First-principles data

Task: estimate the r²SCAN+rVV10 result for MnInAlSe4 (space group I-4).
Answer: volume of the conventional unit cell 370.0 Å³ and number of formula units Z 2